Simulation summary

With r²SCAN, we obtain for GePN3 [P21] a hole mass (along b) of 1.4 m_e, a hole mass (at 3° from the normal to the ab plane) of 2.8 m_e and a hole mass (at 3° from a) of 5.6 m_e.
With r2SCAN+U, we obtain for RbSrCrO4 [P21/m] a hole mass (along b) of 4.0 m_e.
With r2SCAN+rVV10, we obtain for ErInSnCl6 [P312] a hole mass (in the ab plane) of 1.3 m_e and a hole mass (along c) of 3.6 m_e.
With r²SCAN, we obtain for Na2C2O4 [P21/c] a hole mass (at 17° from [101]) of 4.2 m_e and a hole mass (along b) of 4.4 m_e.
Calculations on Na2VO(P2O7) [P21/c] with r2SCAN+U yield a hole mass (at 3° from c) of 3.1 m_e and a hole mass (at 3° from the normal to the bc plane) of 45 m_e.
Calculations on MgV2I6 [C2/m] with r2SCAN+U+rVV10 yield a hole mass (along b) of 2.8 m_e and a hole mass (along c) of 3.8 m_e.
Calculations on CaFe2I8 [C2/m] with r2SCAN+U+rVV10 yield a hole mass (along b) of 1.3 m_e, a hole mass (at 2° from the normal to the ab plane) of 8.0 m_e and a hole mass (at 2° from a) of 20 m_e.
Calculations on Na2SrCoO4 [I-4] with r2SCAN+U yield a hole mass (in the ab plane) of 13 m_e.
With r²SCAN, we obtain for NaMg3(HAsO4)2(AsO4) [C2/c] a hole mass (at 9° from a) of 2.3 m_e, a hole mass (along b) of 15 m_e and a hole mass (at 9° from the normal to the ab plane) of 16 m_e.
With r2SCAN+rVV10, we obtain for RbSrPSe4 [P21/m] a hole mass (along b) of 0.37 m_e, a hole mass (along [10−1]) of 7.0 m_e and a hole mass (at 18° from [101]) of 13 m_e.
Calculations on AgIn2Te3At [Cm] with r2SCAN+rVV10 yield a hole mass (along b) of 0.21 m_e, a hole mass (at 3° from the normal to the ab plane) of 1.2 m_e and a hole mass (at 3° from a) of 16 m_e.
Calculations on RbTl2PaF8 [I-4m2] with r²SCAN yield a hole mass (in the ab plane) of 2.6 m_e.
With r²SCAN, we obtain for Na2MgGeS4 [I-4] a hole mass (in the ab plane) of 2.6 m_e and a hole mass (along c) of 1.4 m_e.
Calculations on GdPSeS3 [P21/m] with r2SCAN+rVV10 yield a hole mass (along b) of 0.36 m_e, a hole mass (at 6° from [10−1]) of 1.4 m_e and a hole mass (at 10° from [101]) of 2.1 m_e.
Calculations on Zr2ON2 [P1] with r²SCAN yield a hole mass (at 5° from [110]) of 0.90 m_e, a hole mass (at 5° from [101]) of 1.5 m_e and a hole mass (at 5° from [011]) of 8.1 m_e.
Calculations on CuH4P2O6 [P21/c] with r²SCAN yield a hole mass (along b) of 2.4 m_e and a hole mass (along c) of 8.3 m_e.
Calculations on Rb3V(PO4)2 [P-3m1] with r2SCAN+U yield a hole mass (in the ab plane) of 3.1 m_e.
With r2SCAN+rVV10, we obtain for C24H16F4N2O4 [P-1] a hole mass (at 11° from [011]) of 5.2 m_e, a hole mass (at 21° from the normal to the bc plane) of 8.7 m_e and a hole mass (at 29° from [01−1]) of 41 m_e.
With r²SCAN, we obtain for K2Zn2MnS4 [C2/m] a hole mass (along b) of 0.35 m_e.
With r²SCAN, we obtain for CaAg(SeO4)2 [C2/m] a hole mass (along b) of 1.4 m_e, a hole mass (at 13° from a) of 4.2 m_e and a hole mass (at 13° from the normal to the ab plane) of 15 m_e.
Calculations on SrCr2O7 [P42/nmc] with r²SCAN yield a hole mass (in the ab plane) of 36 m_e and a hole mass (along c) of 27 m_e.
With r2SCAN+U, we obtain for Cr4WF12 [I4/mmm] a hole mass (in the ab plane) of 1.4 m_e.
With r2SCAN+rVV10, we obtain for RbCaIBr2 [P4mm] a hole mass (in the ab plane) of 3.5 m_e and a hole mass (along c) of 0.84 m_e.
With r2SCAN+U, we obtain for Ni2Fe3Cr(PO4)6 [R3] a hole mass (in the ab plane) of 3.4 m_e and a hole mass (along c) of 35 m_e.
With r2SCAN+U+rVV10, we obtain for TiCl3 [C2/m] a hole mass (along b) of 10 m_e and a hole mass (at 2° from a) of 14 m_e.
Calculations on Na3Pm3HfS8 [R-3m] with r2SCAN+rVV10 yield a hole mass (in the ab plane) of 1.3 m_e and a hole mass (along c) of 1.2 m_e.
Calculations on Bi2AuF12 [P-1] with r2SCAN+rVV10 yield a hole mass (at 8° from the normal to the bc plane) of 20 m_e.
Calculations on Cs2Sn2SeS2 [C2/m] with r2SCAN+rVV10 yield a hole mass (along b) of 0.39 m_e, a hole mass (along a) of 0.57 m_e and a hole mass (normal to the ab plane) of 1.1 m_e.
Calculations on LiLa2IrO6 [P21/c] with r²SCAN yield a hole mass (at 7° from c) of 13 m_e and a hole mass (at 7° from the normal to the bc plane) of 37 m_e.
With r2SCAN+U, we obtain for Na3Ni2RuO6 [C2/m] a hole mass (along a) of 1.4 m_e and a hole mass (along b) of 1.4 m_e.
With r²SCAN, we obtain for Na3Y2PuS6 [C2/m] a hole mass (at 11° from [10−1]) of 44 m_e.
Calculations on NaCoHfS3 [P21/m] with r²SCAN yield a hole mass (along b) of 0.96 m_e, a hole mass (at 6° from [10−1]) of 2.7 m_e and a hole mass (along [101]) of 6.3 m_e.